1. LaRhPF [P4/nmm, no. 129]: DFT-PBEsol unit cell volume 131.4 Å³, number of formula units Z 2, volume per atom 16.42 Å³
2. β-HfNCl: r2SCAN+D4 volume of the conventional unit cell (hexagonal axes, Z = 6) 308.9 Å³, volume per atom 17.16 Å³
3. TiNi4As2 [P4_2/mnm, no. 136]: DFT-r2SCAN unit cell volume (Z = 2) 177.0 Å³
4. CsBiO2 [C2/c, no. 15]: MACE-MPA-0 (machine-learned potential) volume of the conventional unit cell (Z = 4) 421.0 Å³
5. RhCo [P6_3/mmc, no. 194]: MACE-MPA-0 (machine-learned potential) conventional cell volume 51.77 Å³, number of formula units Z 2
6. TiGeTe6 [C2/m]: rVV10 unit cell volume (32 atoms) 986.4 Å³
7. SrIrZnGa [R3m, no. 160]: DFT-PBEsol unit cell volume (hexagonal axes, 12 atoms) 264.3 Å³
8. Heusler Ni2HfAl [Fm-3m]: revTPSS volume of the conventional unit cell 217.9 Å³, number of atoms in the cell 16
9. Zr2AuCd [P4mm, no. 99]: DFT-PBEsol cell volume V 80.44 Å³, number of formula units Z 1, volume per atom 20.11 Å³
10. Al2NP [P-6m2, no. 187]: DFT (LDA) unit cell volume 62.70 Å³, number of atoms in the cell 4
11. SnF4 [P21/c]: r2SCAN+rVV10 volume of the conventional unit cell 134.0 Å³, number of formula units Z 2
12. Ba2SnZrO6 [P4/mmm, no. 123]: DFT-r2SCAN conventional cell volume (10 atoms) 144.9 Å³
13. LaB12Si [P4/mmm]: DFT-PBEsol volume of the unit cell (Z = 1) 140.2 Å³
14. ScSi2 [P6/mmm, no. 191]: DFT-r2SCAN conventional cell volume 50.73 Å³, number of formula units Z 1
15. Pt2Pd [I4/mmm, no. 139]: r2SCAN+D3(BJ)-ATM conventional cell volume 90.21 Å³, number of atoms in the cell 6
16. Ru5Pt3Ag2 [Cmmm, no. 65]: CHGNet 0.3.0 (machine-learned potential) unit cell volume (20 atoms) 306.7 Å³